| Compound | Space group | Theory | Density of states within about 0.4 eV of the Fermi level [states/eV per atom] |
|---|---|---|---|
| IrPtGe2 | P2_1/m, No. 11 | r²SCAN | 0.179 |